Simulation summary

[r²SCAN] LaGe on top of InGaAs2(001): interface energy = -0.42 J/m²
[r²SCAN] BePd on top of Si(110): interface energy = 0.65 J/m²